Q: What does PET-OMat-S (machine-learned potential) give for Mn3Sn [Fm-3m] (remark: not the ground state)?
A: The cell volume (16 atoms) is 220.3 Å³.

Task: estimate the r²SCAN result for Fe5Ge2As2 [P42/m, #84].
Answer: cell volume (Z = 2) 255.6 Å³